DFT results

Task: estimate the DFT-HSE06 result for the calcium–titanium complex (Ca_{Hf}–Ti_{Hf}) in monoclinic hafnium(IV) oxide in P21/c.
Answer: (3-/2-) level relative to the valence band maximum 4.39 eV and (3-/2-) level's depth below the conduction band minimum 1.29 eV

Q: What does DFT-HSE06 give for an aluminum self-interstitial in w-aluminium nitride?
A: The (+/3+) level relative to the valence band maximum is 3.67 eV and the (+/3+) level's depth below the conduction band minimum is 1.93 eV.

Q: What does DD-RSH-CAM give for substitutional fluorine on the tellurium site in In2TeSe2 in I41md?
A: The (-/+) level relative to the valence band maximum is 1.55 eV and the (-/+) level's depth below the conduction band minimum is 1.15 eV.

Q: What does r²SCAN with HSE06 band edges give for substitutional oxygen on the phosphorus site in BaZnPF in P4/nmm?
A: The (0/+) level relative to the valence band maximum is 1.21 eV and the (0/+) level's depth below the conduction band minimum is 0.01 eV.

Q: What does r²SCAN+rVV10 with HSE06 band edges give for substitutional silicon on the molybdenum site in 2H-moly disulfide?
A: The (-/0) level relative to the valence band maximum is 0.43 eV, the (-/0) level's depth below the conduction band minimum is 1.04 eV, the (2-/-) level relative to the valence band maximum is 0.81 eV and the (2-/-) level's depth below the conduction band minimum is 0.66 eV.

Task: estimate the DD-RSH-CAM result for interstitial H in CuBO2 in I-42d.
Answer: (0/+) level relative to the valence band maximum 3.24 eV, (0/+) level's depth below the conduction band minimum 1.52 eV, (-/0) level relative to the valence band maximum 3.29 eV and (-/0) level's depth below the conduction band minimum 1.48 eV

Q: What does DFT-HSE06 give for substitutional manganese on the gallium site in Ag2InGaSe4 in I-4?
A: The (-/0) level relative to the valence band maximum is 0.27 eV and the (-/0) level's depth below the conduction band minimum is 0.92 eV.

Q: What does r²SCAN with HSE06 band edges give for substitutional nitrogen on the oxygen site in delafossite copper scandium oxide in R-3m (remark: further charges may be stable)?
A: The (-/0) level relative to the valence band maximum is 0.74 eV and the (-/0) level's depth below the conduction band minimum is 2.85 eV.